IrSb₂ (space group P2₁/c, monoclinic), O_Sb, Wyckoff 4e, fractional coordinates (0.16, 0.64, 0.32), defect formation energy minimized over allowed chemical potentials by r²SCAN with HSE06 band edges -> formation energy with Fermi level at valence band top (charge +1) 2.59 eV, formation energy with Fermi level at valence band top (charge 0) 3.06 eV, formation energy with Fermi level at valence band top (charge -1) 3.20 eV
Ag2GeTe2S (space group Cmc21), Te vacancy, in the growth that favours it most by r²SCAN+rVV10 with HSE06 band edges (remark: further charges may be stable) -> formation energy with Fermi level at valence band top (charge 0) 1.02 eV
orthorhombic SrSnO3 (space group Pnma), Sb on Sn's site, in the growth that favours it most by r²SCAN with HSE06 band edges (remark: further charges may be stable) -> formation energy with Fermi level at valence band top (charge +1) -3.00 eV
B6O (space group R-3m), interstitial H, in the growth that favours it most by r²SCAN with HSE06 band edges -> formation energy with Fermi level at valence band top (charge +1) 0.94 eV, formation energy with Fermi level at valence band top (charge 0) 3.63 eV
Ba₂MgGa₂P₄ (space group C2/m, monoclinic), V_Ga, Δμ at the growth limit of lowest defect ΔHf by r²SCAN with HSE06 band edges (remark: further charges may be stable) -> formation energy with Fermi level at valence band top (charge +1) 0.80 eV, formation energy with Fermi level at valence band top (charge -1) 1.40 eV, formation energy with Fermi level at valence band top (charge -3) 3.18 eV
TmAcWO6 (space group P312), Mg on Tm's site, in the growth that favours it most by r²SCAN with HSE06 band edges -> formation energy with Fermi level at valence band top (charge +2) -0.04 eV, formation energy with Fermi level at valence band top (charge 0) 1.26 eV, formation energy with Fermi level at valence band top (charge -1) 2.50 eV
SrCaTeSe (space group R3m, rhombohedral), V_Se, Δμ at the growth limit of lowest defect ΔHf by r²SCAN+rVV10 with HSE06 band edges (remark: further charges may be stable) -> formation energy with Fermi level at valence band top (charge +2) -2.13 eV, formation energy with Fermi level at valence band top (charge +1) -1.30 eV, formation energy with Fermi level at valence band top (charge 0) 0.56 eV
Mg6TiO8 (space group Fm-3m), Al on Mg's site, in the growth that favours it most by r²SCAN with HSE06 band edges -> formation energy with Fermi level at valence band top (charge +1) -3.29 eV, formation energy with Fermi level at valence band top (charge 0) 1.37 eV
LiTbSe₂ (space group R-3m, rhombohedral), Br_Se, Δμ at the growth limit of lowest defect ΔHf by r²SCAN with HSE06 band edges (remark: further charges may be stable) -> formation energy with Fermi level at valence band top (charge +1) -1.66 eV, formation energy with Fermi level at valence band top (charge 0) 0.63 eV
HfTi₃O₈ (space group P-1, triclinic), N_O, 2i site, fractional coordinates 0.04, 0.04, 0.38, growth regime where this defect forms most readily by r²SCAN with HSE06 band edges (remark: further charges may be stable) -> formation energy with Fermi level at valence band top (charge +3) -2.38 eV, formation energy with Fermi level at valence band top (charge +2) -0.57 eV, formation energy with Fermi level at valence band top (charge +1) 0.82 eV, formation energy with Fermi level at valence band top (charge 0) 2.77 eV, formation energy with Fermi level at valence band top (charge -1) 3.91 eV
yttrium(III) selenide (Y₂Se₃) (space group Fddd, orthorhombic), Yᵢ, Δμ at the growth limit of lowest defect ΔHf by r²SCAN+rVV10 with HSE06 band edges (remark: further charges may be stable) -> formation energy with Fermi level at valence band top (charge +3) -5.26 eV, formation energy with Fermi level at valence band top (charge +2) -3.48 eV, formation energy with Fermi level at valence band top (charge +1) -1.50 eV, formation energy with Fermi level at valence band top (charge 0) 0.54 eV
kyanite-type Al₂GeO₅ (space group P-1, triclinic), Cl_O, 2i site, fractional coordinates 0.05, 0.29, 0.06, growth regime where this defect forms most readily by r²SCAN with HSE06 band edges -> formation energy with Fermi level at valence band top (charge +1) -0.40 eV, formation energy with Fermi level at valence band top (charge -1) 8.50 eV
Sr₆Al₇O₁₆F (space group I-42d, tetragonal), La_Sr, 8c site at fractional coordinates (0, 0, 0.3), growth optimized for forming this defect by r²SCAN with HSE06 band edges (remark: further charges may be stable) -> formation energy with Fermi level at valence band top (charge +1) -3.99 eV
Ti₂RhIrAs₂ (space group Pm, monoclinic), V_As, 1b (0.12 0.5 0.88), allowed μi giving the lowest defect E_form by r²SCAN with HSE06 band edges (remark: further charges may be stable) -> formation energy with Fermi level at valence band top (charge +1) 3.13 eV, formation energy with Fermi level at valence band top (charge 0) 3.76 eV, formation energy with Fermi level at valence band top (charge -1) 4.64 eV, formation energy with Fermi level at valence band top (charge -2) 5.64 eV, formation energy with Fermi level at valence band top (charge -3) 6.92 eV
CuZn2AlTe4 (space group I-42m), Si on Al's site, in the growth that favours it most by r²SCAN+rVV10 with HSE06 band edges -> formation energy with Fermi level at valence band top (charge +1) -0.09 eV, formation energy with Fermi level at valence band top (charge 0) 1.26 eV, formation energy with Fermi level at valence band top (charge -1) 2.75 eV, formation energy with Fermi level at valence band top (charge -2) 5.23 eV, formation energy with Fermi level at valence band top (charge -3) 7.67 eV
half-Heusler TaCoSn (space group F-43m, cubic), V_Co, Δμ at the growth limit of lowest defect ΔHf by r²SCAN with HSE06 band edges -> formation energy with Fermi level at valence band top (charge +3) 0.68 eV, formation energy with Fermi level at valence band top (charge +2) 0.89 eV, formation energy with Fermi level at valence band top (charge +1) 1.20 eV, formation energy with Fermi level at valence band top (charge 0) 2.71 eV
Cu2HgSnTe4 (space group I-42m), Sn vacancy, in the growth that favours it most by r²SCAN+rVV10 with HSE06 band edges (remark: further charges may be stable) -> formation energy with Fermi level at valence band top (charge +2) 1.84 eV, formation energy with Fermi level at valence band top (charge +1) 2.13 eV, formation energy with Fermi level at valence band top (charge 0) 2.15 eV, formation energy with Fermi level at valence band top (charge -1) 2.70 eV, formation energy with Fermi level at valence band top (charge -2) 2.95 eV, formation energy with Fermi level at valence band top (charge -3) 3.45 eV
Li₃TlTiS₄ (space group P-43m, cubic), F_S, Δμ at the growth limit of lowest defect ΔHf by r²SCAN+rVV10 with HSE06 band edges -> formation energy with Fermi level at valence band top (charge +1) -0.66 eV, formation energy with Fermi level at valence band top (charge 0) 2.01 eV, formation energy with Fermi level at valence band top (charge -1) 5.49 eV
lanthanum aluminate (LaAlO₃) (space group Cmcm, orthorhombic), V_La, 4a site (0, 0, 0), most favorable growth conditions for the defect by r²SCAN with HSE06 band edges -> formation energy with Fermi level at valence band top (charge +3) 5.34 eV, formation energy with Fermi level at valence band top (charge +2) 5.72 eV, formation energy with Fermi level at valence band top (charge -1) 8.85 eV, formation energy with Fermi level at valence band top (charge -2) 9.67 eV, formation energy with Fermi level at valence band top (charge -3) 12.07 eV
ZnGa₄As₄S (space group R3m, rhombohedral), Si_Ga, 3a site (0, 0, 0.6), most favorable growth conditions for the defect by r²SCAN with HSE06 band edges -> formation energy with Fermi level at valence band top (charge +1) -0.57 eV, formation energy with Fermi level at valence band top (charge 0) 0.85 eV
pyrite-type magnesium peroxide, N_O, Δμ from equilibrium with the host's decomposition products by r²SCAN with HSE06 band edges -> formation energy with Fermi level at valence band top (charge +1) 2.77 eV, formation energy with Fermi level at valence band top (charge 0) 4.28 eV, formation energy with Fermi level at valence band top (charge -1) 7.16 eV
W3Te2Se4 (space group P-6m2), N on Te's site, in the growth that favours it most by r²SCAN+rVV10 with HSE06 band edges -> formation energy with Fermi level at valence band top (charge 0) 0.85 eV, formation energy with Fermi level at valence band top (charge -1) 1.56 eV
SnGeTe2 (space group Pnma), Te vacancy, site 4c at 0.39 0.25 0.66, in the growth that favours it most by r²SCAN+rVV10 with HSE06 band edges (remark: further charges may be stable) -> formation energy with Fermi level at valence band top (charge +2) 1.39 eV, formation energy with Fermi level at valence band top (charge +1) 1.87 eV, formation energy with Fermi level at valence band top (charge 0) 1.66 eV
cuspidine (Ca₄Si₂O₇F₂), F_O, Wyckoff 4e, fractional coordinates (0.3, 0.54, 0.84), defect formation energy minimized over allowed chemical potentials by r²SCAN with HSE06 band edges -> formation energy with Fermi level at valence band top (charge +1) -3.12 eV, formation energy with Fermi level at valence band top (charge 0) 2.51 eV, formation energy with Fermi level at valence band top (charge -1) 6.92 eV